Compound & Symmetry & Method & Remark & Result \\
\hline
Bi$_{4}$Sn$_{2}$In$_{5}$ & P2/m & r²SCAN+rVV10 & - & electric field gradient V$_{zz}$ at Sn -8.79 ×10²¹ V/m²; asymmetry parameter η of the Sn EFG tensor 0.14 \\
Rh$_{2}$CeP$_{2}$ & P4/nmm & DFT (r2SCAN) & metallic, and in good metals electrons carry most of the heat & bulk/shear modulus ratio 2.26; longitudinal acoustic velocity 5.59 km s⁻¹; transverse elastic wave velocity v$_{t}$ 2.95 km s⁻¹; Debye-averaged speed of sound 3.30 km s⁻¹; Θ$_{D}$ 386 K; amorphous limit of the lattice thermal conductivity 0.99 W/(m K) \\